Calculated properties

At the r2SCAN level, ordered MgSn0.5Si0.5P2 in I-4 shows a hole Fröhlich mass of 0.83 m_e and a Frohlich mass (electron) of 0.48 m_e. According to r2SCAN, ordered Mg0.75Zn0.25O in Cm has a hole Fröhlich mass of 3.5 m_e and a Frohlich mass (electron) of 0.33 m_e.